Computed values

- ordered In0.75Ga0.25S (space group R3m, rhombohedral), keeping the In3GaSe4 lattice: MACE-MPA-0+D3(BJ) (machine-learned potential) frequency of the lowest Γ-point optical mode (negative values denote imaginary frequencies) 11.89 1/cm
- AuGeTeO6 (space group C2/c): DFT-r2SCAN effective mass of holes along c* 1.3 m_0, hole effective mass along [010] 2.2 m_0, m_h* along a 2.6 m_0
- B33 HfPt (space group Cmcm): DFT-r2SCAN bulk modulus B 190 GPa
- Be3SeS2 (space group Cc, monoclinic), H in an interstitial position (H_i): the study of a defect in DD-RSH-CAM (with r²SCAN's lattice and size correction) E_C − E_D (DD-RSH-CAM) 1.92 eV, DD-RSH-CAM acceptor transition level of the defect relative to the valence band maximum 2.41 eV, DD-RSH-CAM depth of the defect's deepest level from the nearer band edge 1.92 eV, formation energy of interstitial H⁺ with the Fermi level at the valence band maximum (DD-RSH-CAM, H2 gas reference) 0.32 eV
- ZrSi2O6 (space group C2/c, monoclinic), hole-type charge carriers: r²SCAN + spin-orbit coupling maximum S²σ/τ at 300 K 14 ×10¹⁰ W/(m K² s), maximum S²σ/τ at 600 K 22 ×10¹⁰ W/(m K² s), maximum S²σ/τ at 900 K 23 ×10¹⁰ W/(m K² s)
- RaLuSi4N7 (space group P63mc, hexagonal): DFT-r2SCAN convex hull distance ΔE_hull 0.0 meV atom⁻¹, atomisation energy per atom 5.90 eV atom⁻¹, density 6.51 g/cm^3, spin-orbit-corrected formation energy per atom -1.439 eV atom⁻¹
- IrPtRh2 (space group P2/m): MACE-MPA-0 (machine-learned potential) volume per atom 14.5 Å³ per atom
- MgAl2Se2S2 (space group R-3m), at 300 K: r²SCAN+rVV10 lattice contribution to the thermal conductivity parallel to a 22 W/m·K, lattice contribution to the b-axis thermal conductivity 22 W/m·K, lattice thermal conductivity κ_l in the c direction 2.2 W/m·K
- Zn4AlGaO7 (space group P63/mmc, hexagonal): DFT-PBEsol density 5.454 g/cm^3, nearest-neighbor distance averaged over all atoms 1.946 angstrom, cell parameter a 3.167 angstrom, unit-cell parameter c 32.97 angstrom, mean Al-site bond distance (CN = 6) 2.035 angstrom
- ScHfAl (space group P63/mmc, hexagonal): DFT-r2SCAN volume per atom 20.4 Å³ per atom
- Tb2GeBr2 (space group P-3m1, trigonal): r²SCAN+rVV10 minimum terbium–germanium bond distance d_min 2.87 angstrom, minimum terbium–bromine bond distance d_min 2.95 angstrom
- CsRbLi2Hg2Se4 (space group Cmm2, orthorhombic): DFT-PBEsol (remark: doubtful) harmonic average of the effective mass of holes over crystal directions 1.239 m_0
- Al2SiO4(OH)2 (space group Pnma): optB86b-vdW heat of formation -2.54 eV atom⁻¹
- LaCoGe (space group P4/nmm, tetragonal), keeping the LaCoSi lattice: PBEsol+DMFT max. long-lived d moment (PM state) 0.303 Bohr magnetons, instantaneous d-shell moment (maximum over sites) 1.435 Bohr magnetons, m*/m_band 1.439
- HgPb3Se2Te2 (space group Cmmm): MACE-MPA-0 (machine-learned potential) bulk modulus B 37 GPa
- Mg5ZrPd4 (space group P4/mmm): DFT-r2SCAN electric field gradient V_zz at Zr 3.46 ×10²¹ V/m², EFG asymmetry parameter η at the Zr site 0.81, magnitude of the Zr quadrupole coupling constant 14.7 MHz, highest-frequency Zr NQR line 4.01 MHz
- Zr2Co2Pd (space group P4/mbm): DFT-r2SCAN CIE 1976 lightness 80, a* coordinate in CIELAB color space 0.00, b* value 4, metric chroma C*_ab 4
- LuScSe2 (space group R3m, rhombohedral): DFT-PBEsol bulk modulus B 91 GPa
- MgSb2S4 (space group C2/m, monoclinic), calculated at 300 K: r²SCAN+rVV10 50% thermal conductivity accumulation frequency at 100 nm grain size 54 1/cm, 90% thermal conductivity accumulation frequency at 100 nm grain size 170 1/cm
- Fe3PdNi12 (space group P4/mmm, tetragonal): EAM (force field) (remark: without LO-TO splitting) ω_max(Γ) 307 1/cm
- copper(I) tetracyanoborate (space group P-43m, cubic): DFT-HSE06 high-frequency dielectric constant ε_∞ 2.79, refractive index n 1.67, birefringence magnitude 0.000, sub-bandgap reflectance 0.063, α_e 14.0 Å³ per formula unit
- K2AuHgC8 (space group P-6m2, hexagonal): DFT-r2SCAN volume per atom 17.4 Å³ per atom
- largely disordered ScTi in contact with amorphous HfO2, with 7 interfacial O atoms per nm²: r²SCAN with HSE06 band edges (remark: a learned potential made the glass; doubtful) hole Schottky barrier 4.523 eV
- vanadium monoantimonide (space group Pnma, orthorhombic): DFT-r2SCAN bulk modulus B 81 GPa
- ScRhGe (space group Pnma): DFT-r2SCAN heat of formation -1.05 eV atom⁻¹
- Ba2PbAmO6 (space group P-1, triclinic): DFT-r2SCAN unsigned on-site spin magnetic moment (Am, w/ SOC) 4.34 Bohr magnetons, net μ_spin (SOC) 4.83 μB per formula unit
- Hg2MnF6 (space group C2/c): r²SCAN+U+rVV10 volume per atom 14.0 Å³ per atom
- Ni2CuGe4 (space group R-3m, rhombohedral): DFT-r2SCAN volume per atom 14.8 Å³ per atom
- PdZnIn4 (space group P4/mmm, tetragonal), Tl at the In position (Tl_In), 1/16 substitution: r²SCAN+SOC (remark: doubtful: it includes the strain energy of another functional's geometry) substitution energy 0.50 eV
- cubic Cu3TaS4(110)/orthorhombic AlGaN2(100) [wurtzite (11-20)]: r²SCAN+rVV10 minimum interfacial distance 1.89 angstrom
- Ti5WGe2Si2 (100) surface (space group Cmmm, orthorhombic), film thickness 5.3 Å: DFT-HSE06 calculated band gap 0.00 eV
- Ce2Ni3Os (space group R-3m): DFT-r2SCAN mean Bader basin volume V_Bader of Ce 17.8 Å^3, mean Bader basin volume V_Bader of Ni 13.3 Å^3, mean Bader basin volume V_Bader of Os 19.0 Å^3